Q: What does r²SCAN+rVV10 give for Bi3PS2 (space group C2/c, No. 15)?
A: The width of the hyperbolic range of photon energy is 0.00 eV, the chroma C* is 7, the lightness L* is 81.3, the redness a* is -2, the yellowness b* is -7 and the least plasma energy over polarisations is 4.34 eV.

Q: What does DFT-r2SCAN give for YPdZn2 (space group Cmcm)?
A: The states at the Fermi level per eV per atom of its element (Y 4d) is 0.98, the states at the Fermi level per eV per atom of its element (Pd 4d) is 0.15 and the states at the Fermi level per eV per atom of its element (Zn 3d) is 0.010.

Task: estimate the r²SCAN+rVV10 result for 50.4Al2O3–49.6HfO2 glass (mol%) (remark: a learned potential made the glass).
Answer: electronic dielectric constant 3.33 and static dielectric constant 12.4

Q: What does r²SCAN+rVV10 with HSE06 band edges give for a SrGd2O4(001) (Pnma)/GaAs(110) (F-43m) junction (remark: 4f levels left out)?
A: The valence offset (film less substrate) is -2.88 eV and the conduction offset (film less substrate) is 0.900 eV.

Q: What does r²SCAN and r²SCAN+rVV10 give for InNF (space group C2/m, No. 12) (remark: has imaginary modes)?
A: The electronic permittivity is 3.99, the refractive index is 2.00, the birefringence is 0.433, the reflectance below the gap is 0.111, the electronic polarisability is 7.43 Å³ per formula unit and the highest polar longitudinal frequency is 390 cm-1.

Q: What does DFT-r2SCAN give for Sc2HfZrTi4Sb4 (space group Amm2, No. 38)?
A: The energy of formation is -0.73 eV per atom.

Q: What does DFT-r2SCAN give for FrPd2O3 (space group R-3m, No. 166)?
A: The mean electron mass is 7.50 electron masses.

Task: estimate the DFT-r2SCAN result for Cs2AgScCl6 (space group Fm-3m).
Answer: net moment 0.00 μB per atom